Computed values

B3LYP run on monoclinic Mg2BN2Br (C2/c) finished: unit cell volume (Z = 4) = 379.4 Å³
rVV10 run on monoclinic Ag7PbP3S12 (P21/c) finished: unit cell volume (92 atoms) = 2046 Å³
r2SCAN+rVV10 run on monoclinic Na3YBr6 (P21/c) finished: unit cell volume (20 atoms) = 573.2 Å³
DFT-PBE run on orthorhombic CoAgSi2 (Pmn21) finished: unit cell volume = 114.0 Å³, number of atoms in the cell = 8